| compound | space group | method | remark | TO phonon at Γ [cm⁻¹] |
|---|---|---|---|---|
| TiS3 | P21/m | B3LYP | it relaxed far from the starting structure; the highest polar mode's | 571 |